First-principles data

With r2SCAN+rVV10, we obtain for the (001) facet of orthorhombic Sc2HfN [Immm] a WF of 3.35 eV. Calculations on the (110) surface of Ba11In6O3 [I4/mcm] (ending in half a plane of Ba over Ba4In4) with r2SCAN yield a WF of 2.46 eV. With r2SCAN, we obtain for the (110) facet of cubic BaLaRh4 [F-43m] (BaLaRh2-terminated, with 2 Rh beneath) a WF of 2.44 eV. With optB88-vdW, we obtain for the (100) facet of tetragonal Au4InSnSb2 [I4/mmm] (slab thickness = 14.1 Å) a WF of 4.73 eV. Calculations on the (211) facet of cubic ordered Ta0.5Nb0.5Re [Fm-3m] with r2SCAN yield a WF of 4.06 eV. With r2SCAN, we obtain for the (0001) surface of LaTaGe3 [P63/mmc] (ending in half a plane of Ta over LaGe3) a WF of 3.48 eV. Calculations on the (100) facet of tetragonal La4Cu2O [I4/mmm] (slab thickness = 4.9 Å) with BLYP yield a WF of 1.16 eV. Calculations on the (0001) facet of hexagonal Ca2PdAuAs2 [P-6m2] (terminated by a half-occupied layer of AuAs, with Ca beneath) with r2SCAN yield a WF of 5.04 eV. Calculations on the (103) surface of La2Ti3VO10 [I-4m2] (ending in O over Ti2O2) with r2SCAN yield a WF of 3.76 eV. Calculations on the (110) facet of L12 Mn3Rh (terminated by 2 Mn, with MnRh beneath) with r2SCAN yield a WF of 3.79 eV. With r2SCAN, we obtain for the (100) facet of cubic Ho4NiGa12 [Im-3m] (terminated by a half-occupied layer of Ga, with Ho4Ga2 beneath) a WF of 3.27 eV. Calculations on a sheet of Sc2PTe2 [R-3m] (2 layers) with r2SCAN+SOC yield a WF of 5.64 eV. With r2SCAN, we obtain for the (010) facet of orthorhombic AcNiC2 [Pmc21] (without spin polarization) a WF of 2.62 eV. With r2SCAN, we obtain for the (100) facet of cubic SrIn5O8 [F-43m] a WF of 4.02 eV. With r2SCAN, we obtain for the (001) facet of tetragonal LaNb2Ge2 [I4/mmm] a WF of 2.50 eV. With r2SCAN+rVV10, we obtain for the (10-10) facet of trigonal HgGeTe [P3m1] (terminated by a half-occupied layer of Ge, with Hg beneath) a WF of 4.23 eV. With r2SCAN, we obtain for the (001) surface of Ca5Rh2 [C2/c] (ending in Ca over Ca and CaRh) a WF of 2.65 eV. With r2SCAN, we obtain for the (001) surface of Ba4Zn3Al [Pmm2] (ending in Ba over Al) a WF of 1.76 eV. With r2SCAN+U, we obtain for the (001) facet of tetragonal Ti15TaO32 [P-4m2] (terminated by 4 O, with 4 Ti, 4 O, 4 O, 4 Ti, 4 O, 4 O and 4 Ti beneath) a WF of 4.03 eV. Calculations on the (110) facet of orthorhombic IrCuAl2 [Cmme] (IrCuAl2-terminated, with IrCuAl2 beneath) with r2SCAN yield a WF of 4.81 eV. With r2SCAN, we obtain for the (100) surface of MnFe4 [Fmmm] a WF of 3.74 eV. Calculations on the (113) facet of orthorhombic La2PtCuSn4 [Amm2] (Cu-terminated, with Sn beneath) with r2SCAN yield a WF of 3.82 eV. Calculations on the (10-11) facet of trigonal Zr2Nb [P-3m1] with r2SCAN yield a WF of 3.60 eV. Calculations on the (110) facet of tetragonal AuCu4 [I4/mmm] (slab thickness = 7.7 Å) with PBEsol yield a WF of 4.87 eV. With r2SCAN+SOC, we obtain for the (0001) facet of hexagonal PtCu3 [P63/mmc] (slab thickness = 8.4 Å) a WF of 5.05 eV. With r2SCAN, we obtain for the (211) facet of orthorhombic AgPSe [Pnma] a WF of 5.28 eV. Calculations on the (10-10) facet of hexagonal BaTaSe3 [P63/mmc] (Se-terminated, with Ba beneath) with r2SCAN+rVV10 yield a WF of 3.23 eV. Calculations on the (10-11) facet of hexagonal Ru7B3 [P63mc] (Ru-terminated, with 3 Ru beneath) with r2SCAN yield a WF of 4.16 eV. With r2SCAN, we obtain for the (11-20) facet of trigonal MgIn6Sn2 [P-3m1] (slab thickness = 7.8 Å) a WF of 4.00 eV. With r2SCAN, we obtain for the (001) facet of orthorhombic RuBe3 [Pmmn] a WF of 4.75 eV. With r2SCAN+rVV10, we obtain for the (001) facet of tetragonal YAgBi2 [P4/nmm] (terminated by 2 Bi, with Y beneath) a WF of 4.83 eV. Calculations on the (110) facet of orthorhombic Cs2Pt2NiSe4 [Fmmm] (slab thickness = 11.3 Å) with PBEsol yield a WF of 3.97 eV.